Calculated properties

Task: estimate the r2SCAN+rVV10 result for RbLuSe2 [R-3m] (at 300 K).
Answer: 50% quantile of the κL-weighted phonon frequency distribution for a 100 nm grain size 57 cm-1 and 90% quantile of the κL-weighted phonon frequency distribution for a 100 nm grain size 112 cm-1